Simulation summary

When Zr3TiN4 [C2/m] is calculated with r2SCAN, the conventional cell volume is 183.5 Å³ and the number of atoms in the cell is 16. When Ga$_2$GeS [No. 122] is calculated with r2SCANh, the volume of the conventional unit cell is 350.9 Å³, the number of atoms in the cell is 16 and the volume per atom is 21.93 Å³. We ran r2SCAN on ZrTa3N6 [P21/m] and found that its cell volume V is 219.2 Å³, its number of atoms in the cell is 20 and its volume per atom is 10.96 Å³. We ran r2SCAN on K$_4$ThO$_4$ [No. 2] and found that its unit cell volume is 407.9 Å³, its number of atoms in the cell is 18 and its volume per atom is 22.66 Å³. We ran r2SCAN on LaNiSb [No. 194] and found that its conventional cell volume is 142.8 Å³, its number of atoms in the cell is 6 and its volume per atom is 23.80 Å³. We ran rVV10 on Ag$_3$PO$_4$ [No. 164] and found that its volume of the unit cell (Z = 2) is 228.2 Å³. When RhCo$_4$ [No. 139] is calculated with PBEsol, the cell volume is 111.4 Å³ and the number of formula units Z is 2. When ordered ZnS$_{0.25}$Se$_{0.75}$ [No. 26] is calculated with Stillinger-Weber (force field), the cell volume V (16 atoms) is 353.6 Å³. When WMoS$_4$ [No. 164] is calculated with MACE-MPA-0+D3(BJ) (machine-learned potential), the unit cell volume is 214.4 Å³ and the number of formula units Z is 2. We ran PBEsol on Ni2AgRu4 [Imm2] and found that its unit-cell volume is 182.5 Å³ and its number of atoms in the cell is 14. When Ni2IrPt5 [Pbam] is calculated with r2SCAN, the unit-cell volume is 226.2 Å³ and the number of atoms in the cell is 16. We ran LAK on CO2 [P6422] and found that its cell volume V is 72.97 Å³ and its number of formula units Z is 3.